| crystal | symmetry | system | functional | remark | formation energy with Fermi level in mid gap [eV] |
|---|---|---|---|---|---|
| α-tellurium dioxide | P4$_{1}$2$_{1}$2 | Li in an interstitial position (Li$_{\mathrm{i}}$), defect formation energy minimized over growth conditions | r²SCAN with HSE06 band edges | - | 0.95 |
| M-type LuTaO4 | C2/c | N on O's site, site 8f at 0.25 0.47 0.22, in the growth that favours it most | r²SCAN with HSE06 band edges | - | 1.41 |
| Cs4Mg3H10 | Cmce | interstitial Li, in equilibrium with the phases into which the crystal would decompose | r²SCAN with HSE06 band edges | further charges may be stable | 0.23 |
| orthorhombic ordered CdSe$_{0.75}$S$_{0.25}$ | Pmn2$_{1}$ | antisite Se on the S sublattice (SeS), defect formation energy minimized over growth conditions | r²SCAN+rVV10 with HSE06 band edges | - | -0.03 |
| GaPSeS3 | P1 | N-on-S substitution, 1a site at x = 0.36, y = 0.86, z = 0.26, growth conditions giving the lowest defect formation energy | r²SCAN with HSE06 band edges | further charges may be stable | 1.81 |
| cubic Pa$_{3}$Rh$_{3}$Sb$_{4}$ | I-43d | As substituting for Sb (AsSb), defect formation energy minimized over growth conditions | r²SCAN with HSE06 band edges | - | 0.17 |
| orthorhombic Mo$_{2}$O$_{8}$RbSm | Pbcn | Rb-site vacancy (VRb), defect formation energy minimized over growth conditions | r²SCAN with HSE06 band edges | further charges may be stable | 0.69 |
| cubic F$_{10}$KY$_{3}$ | Fm-3m | F interstitial (F$_{\mathrm{i}}$), defect formation energy minimized over growth conditions | r²SCAN with HSE06 band edges | - | -1.52 |
| orthorhombic BaIn$_{2}$Se$_{4}$ | Fddd | In interstitial (In$_{\mathrm{i}}$), defect formation energy minimized over growth conditions | r²SCAN+rVV10 with HSE06 band edges | further charges may be stable | 0.20 |
| tetragonal BeMgSe$_{2}$ | I-42d | H in an interstitial position (H$_{\mathrm{i}}$), defect formation energy minimized over growth conditions | r²SCAN with HSE06 band edges | - | 2.01 |
| monoclinic N$_{2}$PtS$_{2}$ | C2/m | H in an interstitial position (H$_{\mathrm{i}}$), defect formation energy minimized over growth conditions | r²SCAN+rVV10 with HSE06 band edges | - | 1.30 |
| orthorhombic yttrium oxytungstate (Y$_{2}$WO$_{6}$) | P2$_{1}$2$_{1}$2$_{1}$ | Cl substituting for O (ClO), Wyckoff position 4a at (0.18, 0.64, 0.82), chemical potentials most favourable to the defect | r²SCAN with HSE06 band edges | further charges may be stable | 0.18 |
| orthorhombic AsBePSi | I2$_{1}$2$_{1}$2$_{1}$ | antisite Si on the Be sublattice (SiBe), defect formation energy minimized over growth conditions | r²SCAN with HSE06 band edges | further charges may be stable | 0.94 |
| orthorhombic ordered InAs$_{0.75}$P$_{0.25}$ | Pmm2 | antisite P on the As sublattice (PAs), 2g position, fractional coordinates 0, 0.25, 0.75, growth environment where the defect forms most readily | r²SCAN+rVV10 with HSE06 band edges | - | -0.03 |
| příbramite (copper antimony diselenide) | - | N substituting for Se (NSe), 4c site (0.12, 0.25, 0.32), most favorable growth conditions for this defect | r²SCAN+rVV10 with HSE06 band edges | - | 2.11 |
| rhombohedral ordered Cd$_{0.8}$Zn$_{0.2}$Se | R3m | Dy substituting for Cd (DyCd), Wyckoff position 3a at (0, 0, 0), chemical potentials most favourable to the defect | r²SCAN+rVV10 with HSE06 band edges | - | 0.44 |
| monoclinic Ba$_{2}$F$_{10}$Mg$_{3}$ | C2/m | Al substituting for Mg (AlMg), Wyckoff 4i, x = 0.32, y = 0, z = 0.98, growth conditions giving the defect its lowest formation energy | r²SCAN with HSE06 band edges | - | -1.51 |
| rhombohedral Bi$_{2}$SSe$_{2}$ | R3m | F substituting for S (FS), defect formation energy minimized over growth conditions | r²SCAN+rVV10 with HSE06 band edges | - | 0.17 |
| orthorhombic Pd$_{3}$Rb$_{2}$Se$_{4}$ | Fddd | Ba substituting for Rb (BaRb), defect formation energy minimized over growth conditions | r²SCAN+rVV10 with HSE06 band edges | further charges may be stable | 0.64 |
| monoclinic ordered MgSiAs$_{0.5}$P$_{1.5}$ | C2 | antisite P on the As sublattice (PAs), defect formation energy minimized over growth conditions | r²SCAN with HSE06 band edges | - | 0.01 |
| triclinic AuO$_{3}$Se | P-1 | Cl substituting for O (ClO), chemical potentials from equilibrium with the compound's decomposition products, position 2i, (x, y, z) = (0.39, 0.06, 0.82) | r²SCAN+rVV10 with HSE06 band edges | further charges may be stable | 2.11 |
| rhombohedral ordered Mg$_{0.5}$Cd$_{0.5}$Te | R3m | Pm substituting for Cd (PmCd), defect formation energy minimized over growth conditions | r²SCAN+rVV10 with HSE06 band edges | further charges may be stable | 1.22 |
| Zn2Ge2AsP3 | C2 | As on P's site, site 4c at 0.25 0.26 0.74, in the growth that favours it most | r²SCAN with HSE06 band edges | - | 0.04 |
| monoclinic K$_{3}$PaS$_{6}$Sn$_{2}$ | C2/m | antisite Sn on the K sublattice (SnK), 4g position, fractional coordinates 0, 0.32, 0, growth environment where the defect forms most readily | r²SCAN+rVV10 with HSE06 band edges | further charges may be stable | 0.51 |